First-principles data

ThAgAsO (space group P4/nmm) | r2SCAN meta-GGA | electron DOS effective mass 0.29 m0 | effective DOS Nc (T = 300 K) 3.9e+18 cm^-3 | CB1–CB2 separation 0.64 eV | hole mass 0.23 m0 | hole density-of-states effective mass 0.51 m0 | effective DOS Nv (T = 300 K) 9.1e+18 cm^-3
Rb2InWF6 (space group Fm-3m) | r²SCAN+U | electron DOS effective mass 6.6 m0 | effective DOS Nc (T = 300 K) 4.2e+20 cm^-3 | energy distance to the next-lowest conduction band with the same spin orientation 0.11 eV | hole density-of-states effective mass 36 m0 | effective DOS Nv (T = 300 K) 5.3e+21 cm^-3 | valence-band separation Ev1 − Ev2 within the VBM spin channel 0.00 eV
Gd2SiCl2 (space group #164) | r²SCAN+rVV10 | electron DOS effective mass 1.0 m0 | effective DOS Nc (T = 300 K) 2.6e+19 cm^-3 | energy distance to the next-lowest conduction band with the same spin orientation 0.00 eV | hole mass 1.3 m0 | hole density-of-states effective mass 2.3 m0 | effective DOS Nv (T = 300 K) 8.9e+19 cm^-3
YbPbF6 (space group #12) | r2SCAN meta-GGA | electron DOS effective mass 3.7 m0 | effective DOS Nc (T = 300 K) 1.8e+20 cm^-3 | energy distance to the next-lowest conduction band with the same spin orientation 0.05 eV | absolute energy difference between the majority- and minority-spin conduction band edges 0.59 eV | hole mass 7.4 m0 | hole density-of-states effective mass 6.9 m0
KH3Se2O8 (space group #14) | r2SCAN meta-GGA | electron DOS effective mass 0.73 m0 | effective DOS Nc (T = 300 K) 1.6e+19 cm^-3 | CB1–CB2 separation 0.50 eV | hole mass 23 m0 | hole density-of-states effective mass 18 m0 | effective DOS Nv (T = 300 K) 1.9e+21 cm^-3
ZnGdRbSe3 (space group #63) | r²SCAN+rVV10 | electron DOS effective mass 3.3 m0 | effective DOS Nc (T = 300 K) 1.5e+20 cm^-3 | energy distance to the next-lowest conduction band with the same spin orientation 0.00 eV | hole mass 0.73 m0 | hole density-of-states effective mass 1.3 m0 | effective DOS Nv (T = 300 K) 3.7e+19 cm^-3
Cr2FeO4 (space group #63) | r²SCAN+U | electron DOS effective mass 2.8 m0 | effective DOS Nc (T = 300 K) 1.2e+20 cm^-3 | energy distance to the next-lowest conduction band with the same spin orientation 0.06 eV | hole mass 7.4 m0 | hole density-of-states effective mass 11 m0 | effective DOS Nv (T = 300 K) 9e+20 cm^-3
C10H10BCl2F4Mo (space group #59) | r²SCAN+rVV10 | electron DOS effective mass 24 m0 | effective DOS Nc (T = 300 K) 2.9e+21 cm^-3 | energy distance to the next-lowest conduction band with the same spin orientation 0.78 eV | hole density-of-states effective mass 20 m0 | effective DOS Nv (T = 300 K) 2.2e+21 cm^-3 | valence-band separation Ev1 − Ev2 within the VBM spin channel 0.63 eV
OsMg2H6 (space group #225) | r2SCAN meta-GGA | electron DOS effective mass 2.8 m0 | effective DOS Nc (T = 300 K) 1.2e+20 cm^-3 | CB1–CB2 separation 2.58 eV | hole mass 5.1 m0 | hole density-of-states effective mass 26 m0 | effective DOS Nv (T = 300 K) 3.3e+21 cm^-3
InMnLaTe3 (space group #62) | r²SCAN+rVV10 | electron DOS effective mass 3.4 m0 | effective DOS Nc (T = 300 K) 1.6e+20 cm^-3 | energy distance to the next-lowest conduction band with the same spin orientation 0.00 eV | hole mass 1.7 m0 | hole density-of-states effective mass 2.1 m0 | effective DOS Nv (T = 300 K) 7.6e+19 cm^-3
MgS (space group #186) | r2SCAN meta-GGA | electron DOS effective mass 0.28 m0 | effective DOS Nc (T = 300 K) 3.7e+18 cm^-3 | CB1–CB2 separation 0.54 eV | hole mass 2.3 m0 | hole density-of-states effective mass 3.3 m0 | effective DOS Nv (T = 300 K) 1.5e+20 cm^-3
Cs2U2O16S3 (space group #113) | r2SCAN meta-GGA | electron DOS effective mass 46 m0 | effective DOS Nc (T = 300 K) 7.8e+21 cm^-3 | CB1–CB2 separation 0.00 eV | hole mass 20 m0 | hole density-of-states effective mass 12 m0 | effective DOS Nv (T = 300 K) 1e+21 cm^-3
SrLaCuSe3 (space group Cmcm) | r²SCAN+rVV10 | electron DOS effective mass 0.82 m0 | effective DOS Nc (T = 300 K) 1.9e+19 cm^-3 | CB1–CB2 separation 0.36 eV | hole mass 1.5 m0 | hole density-of-states effective mass 2.3 m0 | effective DOS Nv (T = 300 K) 8.8e+19 cm^-3
Mo2MgCaO8 (space group #119) | r2SCAN meta-GGA | electron DOS effective mass 1.4 m0 | effective DOS Nc (T = 300 K) 4.3e+19 cm^-3 | CB1–CB2 separation 0.24 eV | hole mass 4.4 m0 | hole density-of-states effective mass 10 m0 | effective DOS Nv (T = 300 K) 8.2e+20 cm^-3
PdRb2Br4Cl2 (space group #139) | r²SCAN+rVV10 | electron DOS effective mass 0.83 m0 | effective DOS Nc (T = 300 K) 1.9e+19 cm^-3 | CB1–CB2 separation 0.96 eV | hole mass 1.1 m0 | hole density-of-states effective mass 2.4 m0 | effective DOS Nv (T = 300 K) 9.1e+19 cm^-3
Nb13NaO33 (space group #12) | r2SCAN meta-GGA | electron DOS effective mass 1.6 m0 | effective DOS Nc (T = 300 K) 5e+19 cm^-3 | CB1–CB2 separation 0.09 eV | hole mass 7.6 m0 | hole density-of-states effective mass 6.6 m0 | effective DOS Nv (T = 300 K) 4.3e+20 cm^-3
C15H10ClNO4S (space group #2) | r²SCAN+rVV10 | electron DOS effective mass 2.9 m0 | effective DOS Nc (T = 300 K) 1.2e+20 cm^-3 | CB1–CB2 separation 0.05 eV | hole mass 13 m0 | hole density-of-states effective mass 9.3 m0 | effective DOS Nv (T = 300 K) 7.1e+20 cm^-3
C14H22CoN4O12 (space group P-1) | r²SCAN+rVV10 | electron DOS effective mass 15 m0 | effective DOS Nc (T = 300 K) 1.4e+21 cm^-3 | energy distance to the next-lowest conduction band with the same spin orientation 0.06 eV | absolute energy difference between the majority- and minority-spin conduction band edges 0.07 eV | hole density-of-states effective mass 13 m0 | effective DOS Nv (T = 300 K) 1.2e+21 cm^-3
Ba2GeSe5 (space group #14) | r²SCAN+rVV10 | electron DOS effective mass 1.1 m0 | effective DOS Nc (T = 300 K) 3e+19 cm^-3 | CB1–CB2 separation 0.00 eV | hole mass 2.0 m0 | hole density-of-states effective mass 5.3 m0 | effective DOS Nv (T = 300 K) 3.1e+20 cm^-3
YAs3O9 (space group #9) | r2SCAN meta-GGA | electron DOS effective mass 0.63 m0 | effective DOS Nc (T = 300 K) 1.3e+19 cm^-3 | CB1–CB2 separation 0.94 eV | hole mass 7.0 m0 | hole density-of-states effective mass 8.1 m0 | effective DOS Nv (T = 300 K) 5.8e+20 cm^-3
MgY6Si2Se14 (space group #143) | r2SCAN meta-GGA | electron DOS effective mass 1.3 m0 | effective DOS Nc (T = 300 K) 3.7e+19 cm^-3 | CB1–CB2 separation 0.28 eV | hole mass 2.1 m0 | hole density-of-states effective mass 3.1 m0 | effective DOS Nv (T = 300 K) 1.4e+20 cm^-3
RbGa2P5O16 (space group Pc) | r2SCAN meta-GGA | electron DOS effective mass 0.52 m0 | effective DOS Nc (T = 300 K) 9.4e+18 cm^-3 | CB1–CB2 separation 1.18 eV | hole mass 12 m0 | hole density-of-states effective mass 8.5 m0 | effective DOS Nv (T = 300 K) 6.3e+20 cm^-3
CsAlVO(PO4)2·H2O (space group #14) | r²SCAN+U | electron DOS effective mass 32 m0 | effective DOS Nc (T = 300 K) 4.6e+21 cm^-3 | energy distance to the next-lowest conduction band with the same spin orientation 0.00 eV | hole density-of-states effective mass 22 m0 | effective DOS Nv (T = 300 K) 2.5e+21 cm^-3 | valence-band separation Ev1 − Ev2 within the VBM spin channel 0.00 eV
BaSiTeO6 (space group #163) | r2SCAN meta-GGA | electron DOS effective mass 0.61 m0 | effective DOS Nc (T = 300 K) 1.2e+19 cm^-3 | CB1–CB2 separation 0.24 eV | hole mass 5.7 m0 | hole density-of-states effective mass 18 m0 | effective DOS Nv (T = 300 K) 1.9e+21 cm^-3
Ca2AlTiSi2O9F (space group P1) | r2SCAN meta-GGA | electron DOS effective mass 10 m0 | effective DOS Nc (T = 300 K) 7.9e+20 cm^-3 | CB1–CB2 separation 0.36 eV | hole mass 5.2 m0 | hole density-of-states effective mass 9.0 m0 | effective DOS Nv (T = 300 K) 6.7e+20 cm^-3
MnPbSr2O6 (space group #14) | r²SCAN+U | electron DOS effective mass 0.62 m0 | effective DOS Nc (T = 300 K) 1.2e+19 cm^-3 | energy distance to the next-lowest conduction band with the same spin orientation 0.00 eV | absolute energy difference between the majority- and minority-spin conduction band edges 0.75 eV | hole mass 4.6 m0 | hole density-of-states effective mass 7.5 m0
C3H4CdIN3S (space group #14) | r²SCAN+rVV10 | electron DOS effective mass 4.7 m0 | effective DOS Nc (T = 300 K) 2.6e+20 cm^-3 | CB1–CB2 separation 0.00 eV | hole mass 3.6 m0 | hole density-of-states effective mass 4.7 m0 | effective DOS Nv (T = 300 K) 2.5e+20 cm^-3
IrCs2Br2F4 (space group #139) | r²SCAN+rVV10 | electron DOS effective mass 10 m0 | effective DOS Nc (T = 300 K) 8.3e+20 cm^-3 | energy distance to the next-lowest conduction band with the same spin orientation 1.64 eV | absolute energy difference between the majority- and minority-spin conduction band edges 1.30 eV | hole mass 2.7 m0 | hole density-of-states effective mass 2.8 m0
FeLa6NaI12 (space group #148) | r²SCAN+rVV10 | electron DOS effective mass 15 m0 | effective DOS Nc (T = 300 K) 1.5e+21 cm^-3 | energy distance to the next-lowest conduction band with the same spin orientation 0.00 eV | hole density-of-states effective mass 12 m0 | effective DOS Nv (T = 300 K) 9.9e+20 cm^-3 | valence-band separation Ev1 − Ev2 within the VBM spin channel 0.00 eV
Au2BaGeSe2S2 (space group #5) | r²SCAN+rVV10 | electron DOS effective mass 0.49 m0 | effective DOS Nc (T = 300 K) 8.5e+18 cm^-3 | CB1–CB2 separation 1.47 eV | hole mass 0.49 m0 | hole density-of-states effective mass 0.62 m0 | effective DOS Nv (T = 300 K) 1.2e+19 cm^-3
TiCsSbO4 (space group #11) | r²SCAN+rVV10 | electron DOS effective mass 6.1 m0 | effective DOS Nc (T = 300 K) 3.7e+20 cm^-3 | CB1–CB2 separation 0.23 eV | hole mass 2.1 m0 | hole density-of-states effective mass 2.4 m0 | effective DOS Nv (T = 300 K) 9.6e+19 cm^-3
Na2BaSe2O6 (space group #2) | r2SCAN meta-GGA | electron DOS effective mass 2.8 m0 | effective DOS Nc (T = 300 K) 1.2e+20 cm^-3 | CB1–CB2 separation 0.01 eV | hole mass 4.9 m0 | hole density-of-states effective mass 7.0 m0 | effective DOS Nv (T = 300 K) 4.6e+20 cm^-3